Computed values

When Fe₂Ba₂OS₂F₂ [I4/mmm, #139] is calculated with r2SCAN+SOC (remark: other calculations of this phase find no net moment), the total spin moment is 8.00 μB/formula unit.
We ran SOGGA on MnZnP [P4/nmm, #129] (remark: other calculations of this phase find no net moment) and found that its total spin moment is 0.71 μB/formula unit.
We ran r2SCAN+rVV10 on Al₅Fe₂Ti [I4/mmm, #139] and found that its total spin moment is 4.42 μB/formula unit.
We ran r2SCAN+rVV10 on EuLiF₃ [Pnma, #62] and found that its total spin moment is 7.0 μB/formula unit.
We ran PBE on IrZrGe [Pnma, #62] and found that its total spin moment is 0.00 μB/formula unit.
We ran PW91 on L12 InNi₃ and found that its total spin moment is 0.60 μB/formula unit.
We ran r2SCAN on Co₂F₇ [P1, #1] and found that its total spin moment is 5.00 μB/formula unit.
We ran r2SCAN on inverse perovskite BaLiF₃ and found that its total spin moment is 0.00 μB/formula unit.
When CsCl-type CdNd is calculated with HSE06 (remark: doubtful: the run may have ended in a false, metastable or unconverged electronic or spin state), the total spin moment is 4.03 μB/formula unit.
We ran GAM on Ag₂Mn₃Ir [Pm, #6] (remark: another spin order may be lower) and found that its total spin moment is 3.87 μB/formula unit.
When Al₂Ag₁₀Sr [P4/nmm, #129] is calculated with r2SCAN, the total spin moment is 0.00 μB/formula unit.
When Cu5O4(PO4)2 [P21/c] is calculated with r2SCAN, the total spin moment is 1.00 μB/formula unit.
We ran r2SCAN+rVV10 on Mg₄As₂S [Fd-3m, #227] and found that its total spin moment is 0.00 μB/formula unit.
When MnMo₅Ta₆ [Immm, #71] is calculated with r2SCAN, the total spin moment is 0.00 μB/formula unit.
We ran r2SCAN on Mo₂BiCsO₈ [Pccm, #49] and found that its total spin moment is 0.00 μB/formula unit.
We ran LDA on TiHfMn₂O₆ [R3, #146] and found that its total spin moment is 0.00 μB/formula unit.
We ran PBEsol on AlGa₂Mg [Pnma, #62] and found that its total spin moment is 0.00 μB/formula unit.
When CuPt-ordered Ga₂AsP [R3m, #160] is calculated with HSE06, the total spin moment is 0.00 μB/formula unit.
When Ta₄CoS₈ [P6₃/mmc, #194] is calculated with r2SCAN, the total spin moment is 0.00 μB/formula unit.
When SrCuGe3 [Cmmm] is calculated with r2SCAN, the total spin moment is 0.00 μB/formula unit.
We ran r2SCAN on Co2GaB [P-6m2] and found that its total spin moment is 0.00 μB/formula unit.
We ran r2SCAN+rVV10 on AsTeBr [C2/m, #12] and found that its total spin moment is 0.00 μB/formula unit.
When PdFeRb₂F₆ [I4/mmm, #139] is calculated with r2SCAN+U, the total spin moment is 2.0 μB/formula unit.
We ran r2SCAN on PtFe₂ [I4₁/amd, #141] and found that its total spin moment is 6.37 μB/formula unit.
We ran r2SCAN+rVV10 on KBO₂ [R-3c, #167] and found that its total spin moment is 0.00 μB/formula unit.
We ran r2SCAN+U on W₃UK₂O₁₂ [R-3m, #166] and found that its total spin moment is 2.00 μB/formula unit.
When Ni₅Rh₄Co₂ [P-1, #2] is calculated with HSE06 (remark: another spin order may be lower), the total spin moment is 13.02 μB/formula unit.
We ran r2SCAN+rVV10 on GaInCu₂Te₂Se₂ [C2, #5] and found that its total spin moment is 0.00 μB/formula unit.
When WCrO₅ [P4/n, #85] is calculated with r2SCAN+U, the total spin moment is 0.00 μB/formula unit.
We ran r2SCAN+rVV10 on MoV₂Te₆ [P-6m2, #187] (remark: another spin order may be lower) and found that its total spin moment is 2.00 μB/formula unit.
We ran r2SCAN on MgFe4Al8 [I4/mmm] and found that its total spin moment is 0.00 μB/formula unit.
We ran PBEsol+SOC on SnCuO₃ [Pnma, #62] (remark: another spin order may be lower) and found that its total spin moment is 1.01 μB/formula unit.